1. orthorhombic Ir₂HfSi in Pnma: r²SCAN formation energy -0.99 eV/atom
2. YAsO3 in P21/m: HSE06 theoretical energy band gap 3.73 eV
3. orthorhombic Zr₄GeN₂ in Cmcm, V(N)× center: r²SCAN change in total supercell magnetisation on introducing a vacancy 0.00 μB
4. beta-molybdenum digermanide, Pb(Mo) center, 6.25% Pb doping: r²SCAN cell parameter a 3.354 Å, unit-cell parameter c 8.275 Å, mean distance between the dopant and its 10 nearest neighbours 2.902 Å, volumetric strain based on volume per atom 3.143 %